Calculated properties

We ran r²SCAN+U on Bi2NiTcO6 (P21/c) and found that its VB effective density of states at room temperature is 9.2e+19 per cm³, its splitting between the top valence band and the next same-spin band is 0.00 eV and its E_VBM − E_VBM(opposite spin) is 0.93 eV. When Cu₃Zr (Fm3̄m, #225) is calculated with r2SCAN, the wavelength of the dip in reflectivity is 560 nm and the reflectance at the dip is 34 %. When CsKO₇U₂ (P4/mmm, #123) is calculated with r2SCAN, the principal component of the electric field gradient at the cesium site is 3.12 ×10²¹ V/m², the cesium electric field gradient (EFG) asymmetry parameter is 0.00, the magnitude of CQ(Cs) is 0.258 MHz, the highest zero-field quadrupole resonance frequency of the Cs nuclei is 0.055 MHz, the principal component of the electric field gradient at the potassium site is -0.55 ×10²¹ V/m² and the potassium electric field gradient (EFG) asymmetry parameter is 0.00. When nitrogen at the sulfur position in Al₂S₄Sr (Fddd, #70) (Wyck. 32h, x/a = 0.01, y/b = 0.35, z/c = 0.5) is calculated with r²SCAN with HSE06 band edges, the unpaired electron number in the q = +2 state is 1, the unpaired electron number in the q = +1 state is 0.00, the unpaired electron number in the q = 0 state is 1 and the unpaired electron number in the q = -1 state is 0.00. When Ti2VIr2CuAl2 (P-4m2) is calculated with r2SCAN, the shortest Cu–Al bond length is 2.61 angstrom, the shortest Ir–Al bond length is 2.61 angstrom, the shortest Ti–Ir bond length is 2.64 angstrom and the shortest Ti–V bond length is 2.64 angstrom. We ran r²SCAN+rVV10 on TaTe₅ (Cmcm, #63) and found that its elongation of the equilibrium morphology is 1.65, its flatness of the crystal's equilibrium form is 1.42, its area fraction of the dominant facet family in the Wulff shape is 33 %, its mean surface energy of the equilibrium morphology is 0.23 J/m², its nanoparticle formation energy (size 5 nm) is -0.116 eV atom⁻¹ and its sphericity Ψ of the equilibrium particle shape is 0.85. When SeSn₂Te₂ (R3̄m, #166) is calculated with r²SCAN+rVV10, the Sn 5s electron count per atom (filled states) is 1.6, the occupied Sn 5s band center relative to the Fermi level is -6.91 eV, the Sn 5p electron count per atom (filled states) is 2.1, the Te 5s electron count per atom (filled states) is 1.8, the occupied Te 5s band center relative to the Fermi level is -11.20 eV and the Te 5p electron count per atom (filled states) is 4.2. When the ZrO₂–crystalline HfScN₂ interface, with 7 interfacial O atoms per nm² is calculated with r2SCAN (remark: a learned potential made the glass; this method failed its lab check), the gate electrode EWF is 5.718 eV.